Calculated properties

Compound & Symmetry & Method & Reflectivity at 450 nm [%] & Reflectivity at 550 nm [%] & Reflectivity at 633 nm [%] & Reflectivity at 650 nm [%] \\
\hline
Ca3Zn2In & Cmmm & DFT (r2SCAN) & 58 & 55 & 53 & 54 \\
SrAu2Ge2 & I4/mmm, no. 139 & DFT (r2SCAN) & 52 & 46 & 43 & 43 \\